First-principles data

Ti2TaBi (P4/mmm) by r2SCAN → mean net atomic charge of Ti from Bader analysis 0.88 e, mean net atomic charge of Ta from Bader analysis -0.64 e, mean net atomic charge of Bi from Bader analysis -1.13 e
MnFe3P2 (Pmc2_1) by r2SCAN → mean net atomic charge of Mn from Bader analysis 0.86 e, mean net atomic charge of Fe from Bader analysis 0.31 e, mean net atomic charge of P from Bader analysis -0.89 e